* VSn2Pt2Te10 (P-3m1): TASK total magnetic moment per atom 0.12 μB per atom
* CoRbCs$_2$F$_6$ (Immm): r²SCAN+U total magnetic moment per atom 0.00 μB per atom
* AgInSe2 (R-3m): r²SCAN+rVV10 total magnetic moment per atom 0.00 μB per atom
* Y2MgHfO6 (P21/c): r²SCAN total magnetic moment per atom 0.00 μB per atom
* VScO$_3$ (R$\bar{3}$): r²SCAN (remark: the magnetic order is undecided) total magnetic moment per atom 0.00 μB per atom
* PuCdK$_2$S$_4$ (P2/m): r²SCAN+rVV10 total magnetic moment per atom 0.50 μB per atom
* Tl4SnS3 (P4/ncc): r²SCAN+rVV10 total magnetic moment per atom 0.00 μB per atom
* Mn$_2$La$_2$O$_3$Te$_2$ (I4/mmm), -2.4% biaxial strain in the (100) plane, other dimensions held: HSE06 total magnetic moment per atom 0.00 μB per atom
* Zr$_4$O$_9$ (P1): r²SCAN total magnetic moment per atom 0.00 μB per atom
* AlCrGe (F222): r²SCAN total magnetic moment per atom 0.18 μB per atom [experiment: AlCrGe (TiSi2 type, orthorhombic, Fddd): saturation moment per atom = 0.138 μB (5 K, Arrott plot)]
* Sc$_4$NaB$_4$O$_2$N (P$\bar{3}$m1): r²SCAN total magnetic moment per atom 0.00 μB per atom
* Ga$_6$La$_4$O$_{15}$ (Ima2): r²SCAN+rVV10 total magnetic moment per atom 0.00 μB per atom
* InVSe2 (P-6m2): r²SCAN total magnetic moment per atom 0.00 μB per atom
* Na3Cr2US6 (C2/m): r²SCAN total magnetic moment per atom 0.75 μB per atom
* SrH$_2$S$_4$ (P2$_1$): rev-vdW-DF2 total magnetic moment per atom 0.00 μB per atom
* In$_2$CoPd (Fm$\bar{3}$m): PBEsol total magnetic moment per atom 0.21 μB per atom
* AlNiCoNb(110) surface (F$\bar{4}$3m), 4.2 Å film: HSE06 total magnetic moment per atom 0.25 μB per atom
* ReRh$_7$Se$_{36}$Cl$_{24}$ (P1): r²SCAN+rVV10 (remark: the magnetic order is undecided) total magnetic moment per atom 0.03 μB per atom
* Hf$_9$Bi$_6$Te$_{16}$ (P$\bar{3}$): r²SCAN+rVV10 total magnetic moment per atom 0.00 μB per atom
* SnCoHf (P$\bar{6}$2m): r²SCAN total magnetic moment per atom 0.00 μB per atom
* CoSbO2(PO4) (P21/c): r²SCAN+U+rVV10 (remark: the magnetic order is undecided) total magnetic moment per atom 0.00 μB per atom
* CdTiRbAs$_2$ (Cmme): r²SCAN total magnetic moment per atom 0.00 μB per atom
* UMgPb$_2$O$_6$ (P2$_1$/c): r²SCAN total magnetic moment per atom 0.00 μB per atom
* Pt$_5$Mn (Cmmm), -2% biaxial strain in the (010) plane: r²SCAN total magnetic moment per atom 0.89 μB per atom